Computed values

AlBeH5 (C2/c) / DFT-r2SCAN / mh* (8° from a*): 0.67 m₀ / effective hole mass along a direction tilted 8° from the c axis: 1.2 m₀ / effective mass of holes in the b direction: 3.7 m₀
Ti2K2Se5 (C2/c) / r2SCAN+rVV10 / mh* at 17° from [10−1]: 1.6 m₀ / effective mass of holes in the b direction: 1.6 m₀ / mh* at 9° from [101]: 4.8 m₀